Simulation summary

At the DFT (LDA) level, CdGaBiTe2Se2 [C2, #5] (remark: doubtful: it includes the strain energy of another functional's geometry) shows an energy relative to the composition-weighted average of CdBi2Te2Se2 and CdGa2Te2Se2 in their C2 forms of 101.7 meV per atom.